DFT results

crystal  space group  system  theory  result
NdCrOSe2  C2/m  (20-1) surface, ending in Se over Nd and, on the other side, ending in Se over Cr  DFT (r2SCAN)  surface energy γ̄ (mean of top and bottom surfaces) 0.72 J m-2; mean tensile surface stress averaged over in-plane directions 0.9 N/m
(0001) GaAu2Mg surface  P6_3/mmc, No. 194  Mg termination above Au and, on the other side, Au termination above Ga  DFT (r2SCAN)  surface energy γ̄ (mean of top and bottom surfaces) 1.02 J m-2; mean tensile surface stress averaged over in-plane directions 0.3 N/m
(10-12) Sn2Ag2YLa surface  P3m1, No. 156  Sn termination above LaYAg and, on the other side, Ag termination above Sn  DFT (r2SCAN)  surface energy γ̄ (mean of top and bottom surfaces) 0.99 J m-2; mean tensile surface stress averaged over in-plane directions 0.7 N/m
(1 0 1) Al8Cr4La surface  I4/mmm, No. 139  half a layer of Al termination above Al and Cr2Al2 and, on the other side, half a layer of Al termination above LaCr2Al2  DFT (r2SCAN)  surface energy γ̄ (mean of top and bottom surfaces) 1.52 J m-2; mean tensile surface stress averaged over in-plane directions 0.4 N/m
(2 1 1) Ag16Ca6N surface  Im-3m, No. 229  2 Ag termination above Ca2Ag2 and, on the other side, Ag termination above 2 Ca  DFT (r2SCAN)  surface energy γ̄ (mean of top and bottom surfaces) 0.90 J m-2; mean tensile surface stress averaged over in-plane directions 0.6 N/m
(0 0 1) RuMnYGe2 surface  I-4m2, No. 119  Y termination above Ge and, on the other side, Ge termination above MnRu  DFT (r2SCAN)  surface energy γ̄ (mean of top and bottom surfaces) 1.51 J m-2; mean tensile surface stress averaged over in-plane directions 0.1 N/m
(1 -1 0) SnCu2BaSeS3 surface  P1, No. 1  Cu termination above SeS and, on the other side, Cu termination above 2 S  r²SCAN+rVV10  surface energy γ̄ (mean of top and bottom surfaces) 0.42 J m-2; mean tensile surface stress averaged over in-plane directions 0.6 N/m
(0 0 1) Au2PtRhBa8 surface  P2/m, No. 10  2 Au termination above 2 Ba and, on the other side, 2 Ba termination above 2 Ba and RhPt  DFT (r2SCAN)  surface energy γ̄ (mean of top and bottom surfaces) 0.49 J m-2; mean tensile surface stress averaged over in-plane directions 0.0 N/m
(1 0 0) AgZrMg4 surface  P4/mmm, No. 123  Mg2Ag termination above Mg2Zr and, on the other side, Mg2Zr termination above Mg2Ag  DFT (r2SCAN)  surface energy γ̄ (mean of top and bottom surfaces) 1.19 J m-2; mean tensile surface stress averaged over in-plane directions 1.1 N/m
(1 1 0) RuFe4Nb surface  F-43m, No. 216  2 Fe termination above NbFe2Ru and, on the other side, NbFe2Ru termination above 2 Fe  DFT (r2SCAN)  surface energy γ̄ (mean of top and bottom surfaces) 2.54 J m-2; mean tensile surface stress averaged over in-plane directions 2.4 N/m
(1 1 0) Al16Ru7Zr6 surface  Fm-3m, No. 225  Zr2Ru3Al8 termination above 2 Al and, on the other side, 2 Al termination above 2 Zr  DFT (r2SCAN)  surface energy γ̄ (mean of top and bottom surfaces) 1.95 J m-2; mean tensile surface stress averaged over in-plane directions 2.0 N/m
(0 1 0) Rh3NiV2 surface  Cmmm, No. 65  NiRh termination above VRh and, on the other side, VRh termination above VRh  DFT (r2SCAN)  surface energy γ̄ (mean of top and bottom surfaces) 2.56 J m-2; mean tensile surface stress averaged over in-plane directions 2.3 N/m
(1 0 0) RhMoNb2 surface  P4/mmm, No. 123  2 Nb termination above MoRh and, on the other side, MoRh termination above 2 Nb  DFT (r2SCAN)  surface energy γ̄ (mean of top and bottom surfaces) 2.85 J m-2; mean tensile surface stress averaged over in-plane directions 1.9 N/m
(1 0 1) In2GeTe surface  I-42d, No. 122  half a layer of Te termination above In  r²SCAN+rVV10  surface energy γ̄ (mean of top and bottom surfaces) 0.71 J m-2; mean tensile surface stress averaged over in-plane directions 0.7 N/m
(0001) 12R-CrNaCs2F6 surface  -  half a layer of Na termination above Cs and, on the other side, half a layer of Na termination above CsF3  r²SCAN+U  surface energy γ̄ (mean of top and bottom surfaces) 0.47 J m-2; energy of filled surface states above the top of the valence band 0.48 eV; mean tensile surface stress averaged over in-plane directions 0.0 N/m
(1 0 1) Ti5Si3 surface  I4/mcm, No. 140  Ti termination above Si and, on the other side, Si termination above Ti  DFT (r2SCAN)  surface energy γ̄ (mean of top and bottom surfaces) 2.31 J m-2; mean tensile surface stress averaged over in-plane directions 0.9 N/m